DFT results

Calculations on SiCl4 (tetrachlorosilane) (I-42m, tetragonal) with rev-vdW-DF2 yield a volume of the conventional unit cell (Z = 2) of 281.6 Å³.
With DFT-HSE06, we obtain for NaTaF6 (sodium hexafluorotantalate) (Fm-3m, cubic) a volume of the conventional unit cell of 595.3 Å³ and a number of atoms in the cell of 32.
With DFT-r2SCAN, we obtain for Hf6SnSb2 (P-62m, hexagonal) a volume of the conventional unit cell of 197.9 Å³ and a number of formula units Z of 1.
With DFT-PBEsol, we obtain for Sr3TiAl2O9 (P-3m1) a volume of the conventional unit cell (15 atoms) of 168.1 Å³.